DFT results

C8H28Cl8N4O2Sn (space group #2)
functional: HSE06
calculated smallest direct gap: 4.57 eV
calculated band gap with SOC: 4.52 eV
calculated Eg^dir (with SOC): 4.56 eV

BaTeS2 (space group Imm2), holes
functional: HSE06 + spin-orbit coupling
S at carrier concentration 1e+18 cm⁻³ and T = 900 K: 619 μV K⁻¹
S at carrier concentration 1e+19 cm⁻³ and T = 900 K: 422 μV K⁻¹
S at carrier concentration 1e+20 cm⁻³ and T = 900 K: 236 μV K⁻¹
S at carrier concentration 1e+21 cm⁻³ and T = 900 K: 108 μV K⁻¹

Mg3Sc (space group #225)
functional: r2SCAN
average Bader volume per Sc atom: 19.6 Å³
average Bader volume per Mg atom: 23.4 Å³

xenotime YPO4 (space group I41/amd), Cl on O's site
functional: r²SCAN with HSE06 band edges
ZPL (h⁺ capture at q = -1): 4.11 eV
reorganisation energy λ for hole capture by a centre of charge -1: 1.84 eV
avg. phonon energy (h⁺ capture at q = -1): 73 meV
lower-bound Huang-Rhys factor for capture of a hole by the defect with charge -1: 25.2
classical barrier ΔEb for non-radiative hole capture in the -1 charge state: 0.70 eV
vertical emission energy for radiative hole capture by the -1 state: 2.27 eV

GaCr2V2Se8 (space group #44), (110)-oriented surface, 10.1 Å film
functional: r2SCAN
surface energy per unit area: 0.3 J/m^2

K3SeF7 (space group #127)
functional: r2SCAN
E_hull: 35 meV atom⁻¹
atomisation energy per atom: 3.48 eV/atom
theoretical density: 3.04 g/cm³

Bi2Zr3Sb (space group #63)
functional: r²SCAN+rVV10
net magnetization: 0.0 μ_B/atom

Cu15Pd2Sr2 (space group #166)
functional: r2SCAN
Fermi-level DOS projected onto Sr 4d orbitals (per eV per Sr atom): 0.35
Fermi-level DOS projected onto Pd 4d orbitals (per eV per Pd atom): 0.21
Fermi-level DOS projected onto Cu 3d orbitals (per eV per Cu atom): 0.091

RhIrHfSc (space group #216)
functional: r2SCAN
volume per atom: 17 Å3/atom

C30H22N2O2S4 (space group #2)
functional: r²SCAN+rVV10
volume per atom: 10 Å3/atom

Ga5AuY (space group #123)
functional: r2SCAN
real part of the dielectric function at 633 nm: -4.6
dielectric loss factor ε″ at 633 nm wavelength: 30

SbTe2Se6 (space group P-1)
functional: Meep, on r²SCAN+rVV10 with the gap of HSE06
WGP extinction ratio at 193 nm: 18.0 dB
wire-grid transmission for the passed polarisation at 193 nm: 26 %

V9O22 (space group #4)
functional: r²SCAN+U
me* (DOS): 13 m_e
conduction band effective density of states Nc at 300 K: 1.2e+21 cm^-3
CB1–CB2 separation within the CBM spin channel: 0.00 eV
energy separation to the opposite-spin conduction band minimum: 0.05 eV
hole effective mass mh*: 24 m_e
hole DOS effective mass: 9.3 m_e

KAgNpBr6 (space group P-31c)
functional: r²SCAN+U
net magnetization: 0.3 μ_B/atom

Ni2MnRhO6 (space group R3)
functional: HSE06
calculated band-gap energy: 0.4 eV

Ni4Mn (space group #87)
functional: r2SCAN
magnetization: 1.36 T
spin polarization at EF: -58 %
expt.: Ni0.8Mn0.2 (alloy): saturation moment per atom = 0.43 μB (96 K, at elevated temperature, not extrapolated to 0 K, magnetization)

HfZnN2 (space group #156), valence-band holes
functional: HSE06 + spin-orbit coupling
S at carrier concentration 1e+18 cm⁻³ and T = 300 K: 438 μV K⁻¹
S at carrier concentration 1e+19 cm⁻³ and T = 300 K: 251 μV K⁻¹
S at carrier concentration 1e+20 cm⁻³ and T = 300 K: 122 μV K⁻¹
S at carrier concentration 1e+21 cm⁻³ and T = 300 K: 40 μV K⁻¹

Y5AuAl4 (space group P4/mmm)
functional: r2SCAN
density of states at the Fermi energy including spin-orbit interaction: 0.47 per eV per atom

AuCu2SiSe4 (space group #121)
functional: r2SCAN
Cu 3d orbital occupancy per atom: 9.7
barycentre of the filled part of the Cu 3d band referenced to the Fermi energy: -2.07 eV
Au 5d orbital occupancy per atom: 9.7
barycentre of the filled part of the Au 5d band referenced to the Fermi energy: -3.53 eV
Si 3p orbital occupancy per atom: 2.3
Se 4p orbital occupancy per atom: 4.6

Zr2N2O (space group #139)
functional: PBEsol
remark: doubtful
mh* (harmonic average over directions): 0.742 m_e

MgPbS2 (space group R-3m), (11-20) surface, 9.7 Å film
functional: r²SCAN+rVV10
surface electron affinity: 3.4 eV

C (space group #227), C(i)–Be(C) pair
functional: HSE06
remark: shallow levels aren't counted
lowest stable q: -2 e

defect chalcopyrite ZnGa2S4 (space group I-4)
functional: r2SCAN
calculated band-gap energy: 2.9 eV

ordered W0.5Mo0.5O2 (space group #2)
functional: HSEsol
formation enthalpy: -2.0 eV/atom